Computed values

Ca$_2$PdGe$_2$ (C2/m) / r²SCAN / K$_0$: 68 GPa
MgSn$_3$O$_4$ (P4mm) / HSE06 / computed electronic band gap: 1.5 eV
LaScGa$_6$ (P4/mmm), neutral N interstitial ($\mathrm{N_{i}}$), 32-atom supercell / r²SCAN / largest host-atom relaxation distance: 0.192 Å
C$_{11}$H$_{17}$N$_3$O$_3$ (Pc) / r2SCAN+rVV10 / mean net atomic charge of C from Bader analysis: 0.57 e / mean net atomic charge of H from Bader analysis: 0.07 e / mean net atomic charge of O from Bader analysis: -1.23 e / mean net atomic charge of N from Bader analysis: -1.30 e